rhombohedral Y$_2$Ir$_3$Rh in R$\bar{3}$m, No. 166 by DFT (PBEsol) -> cell volume (hexagonal axes, 18 atoms) 313.9 Å³
tetragonal CaTl$_2$Sn in P4/mmm, No. 123 by PET-OMAD-S (machine-learned potential) -> cell volume (Z = 1) 106.1 Å³